{"formula": "CuMg₁₄Y", "sg": "#38", "xc": "r²SCAN", "4d-projected local density of states at the Fermi level per eV per yttrium atom": 1.59, "3d-projected local density of states at the Fermi level per eV per copper atom": 0.078}
{"formula": "CrB(010) [Cmcm] on a Ge₂Sb₂Te₅(0001) [P-3m1] substrate", "xc": "r2SCAN+rVV10", "remark": "this method failed a lab check: work of separation", "work of interfacial separation [J m⁻²]": 1.65}
{"formula": "Ba₂Mg₃Si₄", "sg": "#12", "xc": "r²SCAN", "stiffness matrix element C44 [GPa]": 44.0, "stiffness matrix element C55 [GPa]": 40.4, "stiffness matrix element C66 [GPa]": 44.7, "stiffness matrix element C15 [GPa]": -11.1, "stiffness matrix element C25 [GPa]": 4.2, "stiffness matrix element C35 [GPa]": 4.2}
{"formula": "Fe₄Ni₁₅V", "sg": "#123", "xc": "r²SCAN", "number of 3d electrons per vanadium atom in filled states": 4.0, "mean energy of the filled vanadium 3d states measured from the Fermi level [eV]": -2.85, "number of 3d electrons per iron atom in filled states": 6.6, "mean energy of the filled iron 3d states measured from the Fermi level [eV]": -3.87, "number of 3d electrons per nickel atom in filled states": 8.8, "mean energy of the filled nickel 3d states measured from the Fermi level [eV]": -2.48}
{"formula": "Ni9IrZn2", "sg": "P4/mmm", "xc": "r²SCAN", "ε′(633 nm)": -14, "imaginary dielectric function ε_2(633 nm)": 25}
{"formula": "LuMn₂Si₂", "sg": "#139", "xc": "r²SCAN", "unscreened free-carrier plasma energy ħω_p [eV]": 3.45, "minimum principal-axis bare plasma energy ħω_p,min [eV]": 3.32, "energy of the lowest-lying plasmon [eV]": 17.54, "solar absorptance α_s (opaque) [%]": 47, "VLT (10 nm film) [%]": 27, "energy width ΔE of the hyperbolic window [eV]": 0.00}
{"formula": "CuIr₂Zn", "sg": "#99", "case": "-1.5% uniaxial strain along [100]", "xc": "vdW-DF2", "average volume per atom [Å^3/atom]": 15.1}
{"formula": "Cd₉Mg₂Sr", "sg": "#141", "xc": "r²SCAN", "E_f [eV/atom]": -0.18}